We ran an independent-particle absorption spectrum (r2SCAN, shifted to HSE06's gap) on tetragonal Be1 Cu2 Ge1 Te4 (space group I-4, no. 82) and found that its calculated height of the onset of absorption above the band gap is 0.40 eV, its birefringence at 589 nm is 0.159 and its refractive index at 589 nm is 2.99.